Calculated properties

GGA-PBE predicts that Nd2Ni3Si2 [P2_1/c, No. 14] has a unit-cell volume (28 atoms) of 503.2 Å³.

r²SCAN predicts that SrRhCu2Ga4 [R-3m, No. 166] has a unit cell volume (hexagonal axes) of 426.2 Å³ and a number of formula units Z of 3.

SevenNet-0 (machine-learned potential) predicts that Ta5VMo4 [P4/mmm] has a unit cell volume of 167.2 Å³ and a number of formula units Z of 1.

GGA-PBEsol gives BaIn [P-1, No. 2] a unit cell volume of 288.7 Å³ and a number of formula units Z of 4.

PET-OMat-S (machine-learned potential) predicts that TiB [Pnma] has a volume of the unit cell of 85.46 Å³ and a number of atoms in the cell of 8.

PET-OMat-S (machine-learned potential) gives Ti2NbMoC3 [Cm, No. 8] a cell volume V (Z = 2) of 165.0 Å³.

PBE+D3(BJ) predicts that AlBN2 [P3m1, No. 156] has a cell volume (Z = 3) of 132.6 Å³ and a volume per atom of 11.05 Å³.

r²SCAN+D4 gives Bi10Te3 [R-3m, No. 166] a unit cell volume (hexagonal axes) of 1393 Å³ and a number of atoms in the cell of 39.

GGA-PBE gives Fe3PtPdNi [Pmm2, No. 25] a unit cell volume of 78.69 Å³ and a number of formula units Z of 1.

rSCAN predicts that rock-salt RbI [Fm-3m] has a unit cell volume (Z = 4) of 406.5 Å³ and a volume per atom of 50.81 Å³.

HSE gives BaMg2N2 [P-3m1, No. 164] a unit cell volume of 78.00 Å³, a number of formula units Z of 1 and a volume per atom of 15.60 Å³.

PET-OMAD-S (machine-learned potential) gives Mo2C [I4/mcm] a unit cell volume of 137.7 Å³, a number of atoms in the cell of 12 and a volume per atom of 11.47 Å³.